- NiFeVO5 (nickel iron vanadium oxide) (C2/c, monoclinic): r2SCAN crystal density 4.31 g/cm^3, cohesive energy 5.44 eV/atom
- LiSiB (P63mc, hexagonal): r2SCAN ΔE_f -0.11 eV/atom
- intermetallic RbBaPt4 (Cmmm, orthorhombic): r2SCAN ΔE_f -0.52 eV/atom
- zinc-blende ZnSe (F-43m, cubic), (001) plane strained biaxially by -1.5%: AM05 hole effective mass (harmonic mean over directions) 0.237 m_e, strain energy 2.263 meV per atom, mean in-plane stress (negative in compression) -1.075 GPa [experiment: unstrained ZnSe (F-43m): hole mass = 0.6 m_e (density-of-states)]
- K2NaAuTe2 (potassium sodium gold telluride) (Ibam, orthorhombic): PBE atomic volume 39.4 Å³ per atom
- LiCl·6H2O (C2, monoclinic): r2SCAN ΔE_f -1.12 eV/atom
- TaON (I41md): HSE06+D3 net magnetic moment μ 0.00 μB per atom
- CdSn5O6 (cadmium tin oxide) (Pmm2, orthorhombic), Bi_Sn (site 2 of 3), 1 in every 10 substituted: PBE substitutional energy 0.82 eV
- LiY2Si2 (P4/mbm): PBEsol net magnetic moment μ 0.00 μB per atom
- crystal of germanium grown at 900 °C with gallium impurities at a density of 10^20.16 cm⁻³: HSE (25% exact exchange in Si, 33% in Ge) defect energies with mass action log10 hole carrier concentration (cm-3) 20.16, thermodynamic supersaturation -0.418 eV
- BaCaPCl (R3m, rhombohedral): r2SCAN+rVV10 atomic volume 29.8 Å³ per atom
- Cu2MgGeSe4 (I-4, tetragonal): r2SCAN+rVV10 net magnetic moment μ 0.00 μB per atom